First-principles data

LaAsO4 in I4_1/amd
functional: r2SCAN+D4
theoretical E_gap: 4.9 eV

RuCo2AlC in P4/mmm
functional: PBEsol
elastic modulus C13: 128.0 GPa
elastic modulus C33: 574.9 GPa
elastic modulus C44: 113.9 GPa
largest on-site spin moment: 0.421 μ_B
MCA energy (positive for easy-axis anisotropy): 0.000 meV/atom
volumetric magnetocrystalline anisotropy Kmc (positive for easy axis, negative for easy plane): 0.001 MJ/m³